Computed values

film of cubic NiMnSb (100) on cubic PbS (100) / r2SCAN+rVV10 / closest atomic contact across the interface 2.34 angstrom
Eu2AmTaO6 (space group P21/c) / DFT (r2SCAN) / electron occupation of the 5f subshell per americium atom 6.5 / occupied Am 5f band centre relative to the VBM -0.77 eV / electron occupation of the 5d subshell per tantalum atom 2.3 / occupied Ta 5d band centre relative to the VBM -6.46 eV / electron occupation of the 2p subshell per oxygen atom 4.8 / occupied O 2p band centre relative to the VBM -5.03 eV
SrCu3Zn2 (space group Cmcm) / DFT (r2SCAN) / V<sub>zz</sub>(Sr) 4.11 ×10²¹ V/m² / electric field gradient asymmetry η at the strontium nucleus 0.77 / magnitude of e²qQ/h at the Sr site 30.3 MHz / highest-frequency Sr NQR line 4.80 MHz / V<sub>zz</sub>(Zn) 2.56 ×10²¹ V/m² / electric field gradient asymmetry η at the zinc nucleus 0.44
Na<sub>2</sub>Cu<sub>3</sub>(SeO<sub>3</sub>)<sub>4</sub>·4H<sub>2</sub>O (space group P2<sub>1</sub>/c) / r2SCAN+U / V<sub>zz</sub>(Na) -0.47 ×10²¹ V/m² / electric field gradient asymmetry η at the sodium nucleus 0.27 / magnitude of e²qQ/h at the Na site 1.19 MHz / highest-frequency Na NQR line 0.605 MHz
α-AlF3 (space group R-3c) / DFT (r2SCAN) / linear strain along a (%) per 1% increase in volume 0.49 / linear strain along c (%) per 1% increase in volume 0.02
CsScS<sub>2</sub> (space group P6<sub>3</sub>/mmc) / DFT (PBEsol) / Hill-averaged shear modulus G<sub>H</sub> 30.76 GPa / Young's modulus (Voigt–Reuss–Hill average) 76.80 GPa / C11 87.87 GPa / C12 30.29 GPa / C13 28.18 GPa
Ag<sub>2</sub>WO<sub>4</sub> (silver tungstate) (space group Pnnm) / DFT (r2SCAN) / E<sub>f</sub> -1.41 eV/atom [observed: Ag2WO4 (phase not stated): formation enthalpy = -221.2 kcal/mol (298 K)]
NaFeCmWO6 (space group P21) / r2SCAN+U shifted to the HSE06 gap / theoretical onset–gap separation (E<sub>onset</sub> − E<sub>gap</sub>) 0.10 eV / E<sub>onset</sub> (direct absorption, α = 10/μm) 2.67 eV / optical absorption coefficient for vertical transitions at a wavelength of 589 nm 0.00 per μm / maximum theoretical PV efficiency for a 0.5-micrometer-thick absorber (direct absorption only) 11.8 %
La<sub>3</sub>AsO<sub>7</sub> (space group Cmcm) / DFT (r2SCAN) / As–O nearest-neighbor distance 1.85 angstrom / La–O nearest-neighbor distance 2.32 angstrom
La2MgCoSn (space group P4/mmm) / DFT (r2SCAN) / electron occupation of the 5s subshell per tin atom 1.5 / occupied Sn 5s band center relative to the Fermi level -6.77 eV / electron occupation of the 5p subshell per tin atom 3.2 / occupied Sn 5p band center relative to the Fermi level -1.34 eV
Hf<sub>2</sub>O(PO<sub>4</sub>)<sub>2</sub> (hafnium oxide phosphate) (space group Cmce) / DFT (r2SCAN) / net spin moment 0.00 μB/atom
YGa<sub>2</sub>Ge<sub>2</sub> (space group P-3m1) / DFT (r2SCAN) / lightness (L*) 79 / a* value -1 / CIELAB b* 0.00 / chroma C* 1
NaGdCu<sub>6</sub>O<sub>8</sub> (space group Pm-3) / hybrid DFT (HSE06) / theoretical electronic band gap 2.32 eV
IrCd<sub>2</sub> (space group Fm-3m) / DFT (PBEsol) / C44 24.62 GPa / directionally averaged bare plasma frequency 4.998 eV / ρ<sub>0λ</sub> averaged over transport directions 14.67 10⁻¹⁶ Ω m² / Poisson's ratio ν<sub>H</sub> in the Hill approximation 0.394 / speed of sound (longitudinal, polycrystalline) 3.549 km s⁻¹ / transverse sound velocity v<sub>t</sub> of the polycrystalline aggregate 1.483 km s⁻¹
Ni<sub>3</sub>Cu (space group Cmmm) / DFT (r2SCAN) / incompressibility 205 GPa
BaCa<sub>2</sub>SrTaNbO<sub>9</sub> (space group P3m1) / AM05 / E<sub>f</sub> -2.98 eV/atom
K3Sc3TiS8 (space group R-3m) / hybrid DFT (HSE06) / theoretical direct gap E<sub>g</sub>^dir 2.00 eV / bandgap calculated with spin–orbit coupling (SOC) 1.96 eV
ZnAlON (space group Pca2<sub>1</sub>) / DFT (r2SCAN) / V<sub>zz</sub>(N) -1.24 ×10²¹ V/m² / electric field gradient asymmetry η at the nitrogen nucleus 0.48 / magnitude of e²qQ/h at the N site 0.614 MHz / highest-frequency N NQR line 0.534 MHz
MgHg<sub>2</sub>Se<sub>3</sub> (space group Cm) / DFT (PBEsol) (remark: doubtful: it relaxed to a cell whose proportions differ from the given one's by over 8%) / Γ-point frequency of the computational cell's topmost phonon branch 278.6 cm-1
ZnInGaSe4 (space group I-4) / r2SCAN + SOC / undoped electrical conductivity over relaxation time along the a axis at 900 K 0.00022 ×10¹⁸ per Ω m s / c-axis electrical conductivity per relaxation time σ/τ of the undoped material at 900 K 0.00019 ×10¹⁸ per Ω m s
Ba<sub>4</sub>MgSi<sub>2</sub>N<sub>6</sub> (space group Fddd), Si-site vacancy, at the defect's most favorable μ limit / r2SCAN with HSE06 band edges / formation energy (E<sub>F</sub> = E<sub>g</sub>/2) 3.47 eV
Ca<sub>2</sub>SiSe<sub>4</sub> (space group Pnma), Si-site vacancy, at the defect's most favorable μ limit / r2SCAN+rVV10 with HSE06 band edges (remark: further charges may be stable) / formation energy in the +2 charge state with the Fermi level at the valence band maximum 0.56 eV / formation energy in the +1 charge state with the Fermi level at the valence band maximum 1.63 eV / formation energy in the 0 charge state with the Fermi level at the valence band maximum 2.81 eV / formation energy in the -2 charge state with the Fermi level at the valence band maximum 6.89 eV / formation energy in the -3 charge state with the Fermi level at the valence band maximum 9.13 eV / formation energy in the -4 charge state with the Fermi level at the valence band maximum 12.10 eV
C<sub>4</sub>H<sub>10</sub>Cl<sub>2</sub>FeN<sub>2</sub> (space group C2/c) / r2SCAN+rVV10 shifted to the HSE06 gap / real part of the refractive index at 589 nm with the electric field 17° off the a axis 1.62 / n (E ∥ b, λ = 589 nm) 1.63 / n at 589 nm along the indicatrix axis 16° from the crystallographic c axis 1.66
BeZn2S3 (space group Imm2) / DFT (r2SCAN) / lowest optical-branch frequency at the BZ center (negative for an imaginary mode) 94.48 cm-1 / lattice thermal conductivity (κ<sub>xx</sub> + κ<sub>yy</sub> + κ<sub>zz</sub>)/3 at 300 K 20.54 W/(m K) / isotopically pure lattice thermal conductivity κ<sub>pure</sub> at 300 K, averaged over x, y and z 21.86 W/(m K)